DFT results

| crystal | symmetry | case | method | remark | result |
|---|---|---|---|---|---|
| orthorhombic BaIn₂Sn₄ intermetallic | Cmmm | - | DFT-r2SCAN | - | absorption cross section per unit volume of a small sphere in water from 400 to 700 nm 11 μm²/μm³; absorption cross section per unit volume of a small sphere in water from 700 to 1350 nm 3.2 μm²/μm³ |
| hexagonal BaCu₂Al₃ intermetallic | P6/mmm | - | PET-OMAD-S (machine-learned potential) | - | elastic stiffness constant C44 53.76 GPa; Voigt-Reuss-Hill Poisson ratio ν_VRH 0.261; longitudinal acoustic velocity (polycrystalline average) 4.998 km/s; transverse wave speed cT in a polycrystalline solid 2.843 km/s; θD from elastic constants 354.2 K |
| wolframite-type ScTaO₄ | P2/c | - | DFT-r2SCAN | without LO-TO splitting | highest phonon wavenumber at q = 0 (without LO–TO splitting) 831 1/cm |
| tetragonal CaLa₂Mg₅ intermetallic | I4/mmm | - | DFT-r2SCAN | - | Ca 3d projected DOS at the Fermi level (states/eV per Ca atom) 0.68; La 5d projected DOS at the Fermi level (states/eV per La atom) 1.49; La 4f projected DOS at the Fermi level (states/eV per La atom) 0.12 |
| ScPtAl | Pnma | - | DFT-r2SCAN | - | R at λ = 450 nm 48 %; R at λ = 550 nm 50 %; R at λ = 633 nm 52 %; R at λ = 650 nm 53 % |
| cubic BaSrLuBiO₆ | F4̄3m | (210) surface | DFT-r2SCAN | may be polar | surface formation energy 1.3 J/m^2 |
| tetragonal LaAlGe (lanthanum aluminum germanide) | I4₁md | - | DFT-r2SCAN | - | density of states at the Fermi level 0.12 per eV per atom |
| rhombohedral Mn₂InPaO₆ (manganese indium protactinium oxide) | R3 | - | r2SCAN+U | - | Vzz at the In nucleus 1.75 ×10²¹ V/m²; In-site field-gradient asymmetry parameter 0.00; absolute value of the nuclear quadrupole coupling constant of indium 32.7 MHz; highest pure quadrupole resonance frequency of indium 5.46 MHz |